Calculated properties

r2SCAN run on orthorhombic YRhCu4 (Cmmm) finished: electronic density of states at the Fermi level N(EF) = 0.32 per eV per atom
r2SCAN run on rhombohedral Ra2EuB6O12 (R-3) finished: electronic density of states at the Fermi level N(EF) = 0.047 per eV per atom